First-principles data

formula; symmetry; case; theory; remark; result
SnCu2Te4; No. 121; -; r2SCAN+rVV10; -; volume per atom 28.5 Å3/atom
hexagonal ZrO; P-62m; -; r2SCAN meta-GGA; -; "average linear thermal expansion coefficient at 300 K 6.4 10⁻⁶/K; average linear thermal expansion coefficient between 300 and 1000 K 7.6 10⁻⁶/K; coefficient of thermal expansion at 300 K in the full quasiharmonic approximation 6.6 10⁻⁶/K; thermodynamic Gruneisen parameter (300 K) 1.53; (∂P/∂T)_V at 300 K 3.9 MPa/K; volumetric expansion from zero-point vibrations relative to the static lattice 0.61 % of volume"
V2Ru3Pd3; Pmmm; -; r2SCAN meta-GGA; -; "V 3d projected DOS at the Fermi level (states/eV per V atom) 0.69; Ru 4d projected DOS at the Fermi level (states/eV per Ru atom) 0.78; Pd 4d projected DOS at the Fermi level (states/eV per Pd atom) 0.38"
fcc Cu(100) deposited on rhombohedral RbTmO2(10-14), coincidence cell 3; -; -; r2SCAN+rVV10 with HSE06 band edges; "this method failed a lab check: a barrier's change between two metals on one substrate; 4f levels left out"; "φBn 2.15 eV; φBp 2.97 eV"
Mn7Cr2Sc3; No. 5; -; r2SCAN meta-GGA; -; density of states at the Fermi level 0.79 per eV per atom
NiRh3Pt4; I4/mmm; -; r2SCAN meta-GGA; -; "reflectance at 450 nm 72 %; reflectance at 550 nm 75 %; reflectance at 633 nm 77 %; reflectance at 650 nm 77 %"
AlAg7(100); No. 139; 10.1 Å slab; DFT-LDA; -; calculated bandgap energy 0.00 eV
AuSb2Te; R-3m; -; r2SCAN+rVV10; -; "mean atoms-in-molecules (AIM) basin volume for Au 24.2 Å³; mean atoms-in-molecules (AIM) basin volume for Sb 24.4 Å³; mean atoms-in-molecules (AIM) basin volume for Te 32.0 Å³"
BaBiO2(NO3); Cm; -; r2SCAN meta-GGA; -; density 5.49 g/cm3
CdCaNa2Sb2; No. 26; -; r2SCAN+rVV10; -; "shortest Cd–Sb bond length 2.86 Å; shortest Na–Sb bond length 3.07 Å; shortest Ca–Sb bond length 3.16 Å"
Bi3Ca2Sr3; No. 193; -; r2SCAN+rVV10; -; volume per atom 35.2 Å3/atom
TlAuSb; No. 33; -; r2SCAN meta-GGA; -; "G 17 GPa; elastic modulus (E) 47 GPa"
OsAgAc2O8; No. 2; -; r2SCAN meta-GGA; -; principal EFG component Vzz at the Ac site -27.1 ×10²¹ V/m²
IrSnPdSbS2(010); No. 29; slab: large; the study of adsorption in HSE06+D4 (starting from r2SCAN+rVV10's structures); -; HSE06-D4 adsorption energy of CO -1.85 eV
Ac3GeSe2; No. 71; -; r2SCAN+rVV10; -; N(EF) with SOC 0.31 per eV per atom
GaNi15Mn4; No. 123; Zn in an interstitial position; r2SCAN meta-GGA; with one Ni atom pushed out of its site, with the framework broken; E_bind (single Zn interstitial) -2.83 eV
CaSbAsO6; No. 163; 300 K; r2SCAN meta-GGA; -; "50% thermal conductivity accumulation frequency 85 cm^-1; 90% thermal conductivity accumulation frequency 190 cm^-1"
AuFeF6(11-20); No. 148; F-terminated, with F and F beneath; r2SCAN+U; -; F surface-atom displacement along the outward normal, referenced to the slab center -0.09 Å
Bi4Pt4Ti3; No. 121; biaxial ε∥ = -2%, (100) plane; HSE06 hybrid DFT; -; "unit cell dimension c 12.10 Å; density 12.00 g/cm3; nearest-neighbor distance averaged over all atoms 2.648 Å; minimum first-shell distance around Pt 2.582 Å; longest center-to-vertex distance in the Pt coordination polyhedron 2.762 Å; out-of-plane strain normal to (100) 2.512 %"
Y2CoS2O14Te2; No. 2; neutral O vacancy, Wyckoff position 2i (0.13, 0.77, 0.93), O-rich limit; r2SCAN+U; -; E_form 3.02 eV
CO2; No. 205; -; r2SCAN+rVV10 shifted to the HSE06 gap; -; "photon energy at which the direct absorption coefficient reaches 10 μm⁻¹ 9.89 eV; direct-transition absorption coefficient α(589 nm) 0.00 per μm; ideal solar conversion efficiency of a 0.5 micron thick PV cell without phonon-assisted absorption 0.0 %"
SbPS4; No. 2; -; r2SCAN+rVV10; -; E_form -0.32 eV/atom
La3Zn11; Immm; (123) surface; r2SCAN meta-GGA; on (123), with the saddle 0.25 eV below the gas; activation barrier Ea for dissociative adsorption of N2(g) calculated with the r2SCAN functional 0.00 eV
Ga2La3Si2; No. 12; -; r2SCAN meta-GGA; -; B0 59 GPa
AgCoTi2; No. 123; -; r2SCAN meta-GGA; -; "saturation magnetisation μ_0M_s 0.39 T; spin polarization P at the Fermi energy 40 %"
NiCoP; No. 216; -; r2SCAN meta-GGA; -; calculated bandgap energy 0.00 eV
Pd6TiHf; No. 225; -; r2SCAN meta-GGA; the magnetic order is undecided; net spin moment 0.03 Bohr magnetons per atom
Ga2Ni6La3; No. 229; -; r2SCAN meta-GGA; -; volume per atom 17.0 Å3/atom
SnAg2SeS2; No. 36; N at the S position; r2SCAN+rVV10 with HSE06 band edges; -; "number of unpaired electrons (q = +1) 2; number of unpaired electrons (q = 0) 1; number of unpaired electrons (q = -1) 0.00"
CrAgP2O7; No. 14; -; r2SCAN+U; -; net spin moment 0.00 Bohr magnetons per atom
PbNi2Dy2Sb; No. 115; -; Meep, on r2SCAN; -; "ER of the wire-grid polarizer (WGP) at 365 nm 29.0 dB; optical transmission through the wire-grid polarizer (WGP) at 365 nm 65 %"
Zr2SbS; No. 160; -; r2SCAN meta-GGA; -; "Re(ε) at 633 nm 3.6; imaginary permittivity ε″ at 633 nm 23"